First-principles data

crystal, space group, theory, result
vanadium(IV) fluoride, Pnnm, r2SCAN+U+rVV10, average Bader volume per V atom 6.7 Å3; average Bader volume per F atom 14.3 Å3
SrAu2ZnSn, I-4m2, r2SCAN meta-GGA, bulk modulus 72 GPa
CuMg2InSe4, Cm, HSE06 hybrid DFT, theoretical E_g 1.03 eV
NiAs-type titanium monoarsenide, P63/mmc, r2SCAN meta-GGA, "dω/dP of the highest-frequency phonon 4.0 cm-1/GPa; Gruneisen parameter of the highest phonon mode 1.80; lowest mode Grüneisen parameter γ_i, excluding modes below 50 cm-1 1.35; incompressibility 123 GPa"